With DFT-HSE06, we obtain for HfZrO4 in #50 a magnetization M of 0.0 Bohr magnetons per atom. Calculations on Zr2GeTe in #194 with DFT-r2SCAN yield a shear modulus μ of 57 GPa and a modulus of elasticity in tension of 145 GPa. Calculations on Cr2CoGa in #99 with DFT-r2SCAN yield a magnetization M of 0.0 Bohr magnetons per atom. With a fit to the RPA's screening (on r2SCAN's bands), we obtain for B2AsP in #122 a range-separation parameter μ of 1.39 Å⁻¹. With HISS, we obtain for MgZn4Se5 in #119 (-4.5% biaxial strain in (001), no Poisson relaxation) a calculated direct gap Eg,dir of 3.428 eV. With r2SCAN+rVV10, we obtain for Pd(AsF6)2 in #2 a vibrational free energy at 50 K of 64 meV atom⁻¹, a vibrational free energy at 100 K of 61 meV atom⁻¹, a vibrational free energy at 200 K of 49 meV atom⁻¹, a vibrational free energy at 298 K of 29 meV atom⁻¹, a vibrational free energy at 600 K of -67 meV atom⁻¹ and a vibrational free energy at 1000 K of -251 meV atom⁻¹. With r2SCAN+rVV10 with HSE06 band edges, we obtain for TaVO5(100) (Pnma) on top of AlInP2(100) (P-4m2) [zincblende (110)] a valence band lineup (TaVO5 measured from AlInP2) of -2.95 eV and a conduction band lineup (TaVO5 measured from AlInP2) of -1.64 eV. With DFT-r2SCAN, we obtain for ZnSnTeO6 in #163 a 5s-projected electron count per Te site in the occupied bands of 0.7, an occupied Te 5s band center relative to the valence band maximum of -9.81 eV, a 5p-projected electron count per Te site in the occupied bands of 1.2, an occupied Te 5p band center relative to the valence band maximum of -5.67 eV, a 2p-projected electron count per O site in the occupied bands of 5.1 and an occupied O 2p band center relative to the valence band maximum of -2.70 eV. Calculations on CsNaPtAs2 in Cmcm with r2SCAN+rVV10 yield an energy above the convex hull of 38 meV atom⁻¹, an atomization energy per atom of 3.43 eV/atom, a ρ of 6.25 g/cm^3 and a spin-orbit-corrected formation energy per atom of -0.582 eV/atom. Calculations on Y2Ni5Cu5 in Pmmm with DFT-r2SCAN yield a reflectance at 450 nm of 58 %, a reflectance at 550 nm of 60 %, a reflectance at 633 nm of 66 % and a reflectance at 650 nm of 66 %. With DFT-r2SCAN, we obtain for Mg2Pd4In3 in #164 an imaginary dielectric function ε2 (interband only) at 3 eV of 9.5 and an imaginary dielectric function ε2 (interband only) at 5 eV of 6.0. Calculations on Ba2AlSbS5 in Pnma with r2SCAN+rVV10 yield a hole effective mass along b of 0.90 m_0, a mh* (∥ a) of 2.6 m_0 and an effective mass of holes in the c direction of 16 m_0. With r2SCAN with HSE06 band edges, we obtain for a tantalum interstitial in Ta2O5 in #8 (in the growth regime where the defect forms most readily) (remark: further charges may be stable) a formation energy at the VBM for charge state +5 of -13.33 eV, a formation energy at the VBM for charge state +4 of -9.66 eV, a formation energy at the VBM for charge state +3 of -6.04 eV and a formation energy at the VBM for charge state +1 of 2.14 eV. With DFT-r2SCAN, we obtain for PdAu6In2 in #12 an In quadrupolar coupling constant CQ (absolute value) of 38.0 MHz and a highest pure quadrupole resonance frequency of indium of 6.25 MHz. Calculations on a MoTe2/Mo0.5W0.5Se2 van der Waals heterostructure with r2SCAN+rVV10 with HSE06 band edges yield a conduction band lineup (MoTe2 measured from Mo0.5W0.5Se2) of -0.0526 eV. Calculations on AgNO3 in R3m with r2SCAN shifted to the HSE06 gap yield a real part of the refractive index at 589 nm with the electric field perpendicular to c of 1.99 and a RI at 589 nm (along c) of 1.61. Measurements on AgNO3 (Pbca) find a refractive index of 1.744 (293 K) and a refractive index of 1.73. With DFT-r2SCAN, we obtain for MgZr2Ge2 in #127 a reflectance at 450 nm of 48 %, a reflectance at 550 nm of 48 %, a reflectance at 633 nm of 49 % and a reflectance at 650 nm of 49 %. Calculations on Cs3NiF7(210) surface in #127 (terminated by Cs over CsF (out of CsNiF), F and 2 F, from the bulk band edges) with DFT-HSE06 yield a surface IP of 6.9 eV. With DFT-r2SCAN, we obtain for TbPdGa2(001) surface in #63 (terminated by Ga over TbPd) a surface energy per unit area of 1.4 J/m^2. With DFT-r2SCAN, we obtain for Ba3Zn2Ga2 in C2/m an enthalpy of formation of -0.3 eV/atom. With DFT-r2SCAN, we obtain for AgHgVO4 in C2 a calculated energy gap of the non-polar reference of 2.10 eV. With PBEsol+DMFT at 600 K with a fixed double counting, we obtain for Ca3CuNi2N3 in #66 (double counting: fixed, bands: pbesol, kelvin: 600) a relative DMFT spectral weight of the magnetic ions at the poorer gap edge (taken as 0 for no gap or a gap set by a wide band) of 0.00 %. With DFT-r2SCAN, we obtain for YRhO3 in #63 a dE_g/dP of 6.6 meV/GPa, a calculated bandgap volume deformation potential αV of -1.42 eV, a calculated slope of the minimum direct gap vs. ln(V/V0) of -1.42 eV and a bulk modulus (K) of 215 GPa. Calculations on Pd9Zn8Si2 in #123 with DFT-r2SCAN yield an atomic volume of 14 Å3/atom. Calculations on KMgF3(100) (Pm-3m) on top of BaTiO3(100) (P4mm), lattice match 3 with r2SCAN+rVV10 with HSE06 band edges yield a valence band lineup (KMgF3 measured from BaTiO3) of -2.41 eV and a conduction band lineup (KMgF3 measured from BaTiO3) of 4.10 eV. With DFT-r2SCAN, we obtain for YbU4N5 in #166 a N(EF) with SOC of 1.08 per eV per atom. Calculations on TiAl(101) (P4/mmm) deposited on CaO(100) (Fm-3m) with r2SCAN+rVV10 yield a shortest interatomic distance across the interface of 1.89 Å and an interfacial dipole energy of 2.83 eV. Calculations on an oxygen substitutional on carbon in Ta3Al2C in #213 (site fraction 1/4) with DFT-r2SCAN yield a lattice parameter a of 7.046 Å, a mean distance between the dopant and its 6 nearest neighbours of 2.222 Å and a volume change per atom of -0.554 %. Calculations on Nb2S2IBr in #44 with r2SCAN+rVV10 yield an electron effective mass m* of 1.40 m_0. With DFT-r2SCAN, we obtain for CoIrAl2 in #123 an unscreened plasma frequency of 4.51 eV, a Fermi-surface rms average of vF of 7.83 ×10⁵ m/s, a ρ0 × λ of 19.9 ×10⁻¹⁶ Ω m², a smallest intraband plasma frequency of 4.08 eV, a largest intraband plasma frequency of 4.71 eV and a ρλ product along the best axis of 17.7 ×10⁻¹⁶ Ω m². Calculations on Tb2Au2In in #127 with DFT-r2SCAN yield a ρ of 11.72 g/cm^3, an energy relative to the most stable decomposition products of -11 meV atom⁻¹ and a DOS at EF of 0.65 per eV per atom. With MS1, we obtain for CaSb2TiO6 in #146 a directionally averaged hole effective mass (harmonic mean) of 3.813 m_0.